{"formula": "Pb(SeH)I", "sg": "P63mc", "xc": "r²SCAN+rVV10", "in-plane electron effective mass m*_ab [m_0]": 0.34, "c-axis electron effective mass [m_0]": 4.8}
{"formula": "orthorhombic YNbON₂", "sg": "Pmc2₁, No. 26", "xc": "DFT (r2SCAN)", "effective mass of electrons along the crystallographic a axis [m_0]": 0.74, "c-axis electron effective mass [m_0]": 1.1, "m_e*[010] [m_0]": 1.1}